First-principles data

Task: estimate the r2SCAN meta-GGA result for Ca₂Co₂GaC [Immm].
Answer: calculated energy gap 0.00 eV

Q: What does rSCAN give for ScH2 [Fm-3m] (on the lattice of LuH2)?
A: The calculated energy gap is 0.00 eV.

Task: estimate the HSE06 hybrid DFT result for K₃CoF₆ (potassium hexafluorocobaltate(III)) [Fm3̄m].
Answer: calculated energy gap 5.53 eV

Task: estimate the DFT (PBE) result for rock-salt zirconium nitride [Fm3̄m] (10 GPa).
Answer: calculated energy gap 0.00 eV
When ZrN (NaCl type, Fm-3m) at ambient pressure is measured, the band gap is 0 eV (a metal, no gap).

Task: estimate the vdW-DF-cx result for Nb₂MoTe₂ [I4/mmm].
Answer: calculated energy gap 0.00 eV

Task: estimate the DFT (PBEsol) result for VMoSSeTe2 [P3m1] (1 + 1 superlattice).
Answer: calculated energy gap 0.00 eV

Task: estimate the r2SCAN meta-GGA result for Nb₃Co₄B₇ [Cmcm].
Answer: calculated energy gap 0.00 eV

Task: estimate the r²SCAN+rVV10 result for Cs4MgP2 [R-3m].
Answer: calculated energy gap 0.77 eV